hexagonal Ni6MnHf [P63/mmc] / r2SCAN + spin-orbit coupling / spin magnetization: 0.67 T
orthorhombic In3Co2Ca [Cmcm] / r2SCAN + spin-orbit coupling / spin magnetization: 0.30 T